crystal; space group; method; result
CsK3Tl4O4; P1; r2SCAN meta-GGA; "conventional cell volume 302.1 Å³; number of atoms in the cell 12; volume per atom 25.18 Å³"
LiMn2F5; I-42m; r2SCAN meta-GGA; "conventional cell volume 187.7 Å³; number of atoms in the cell 16"